{"formula": "CaScNiGa3", "sg": "I-4m2", "xc": "r2SCAN meta-GGA", "cell volume (Z = 4) [Å³]": 466.1}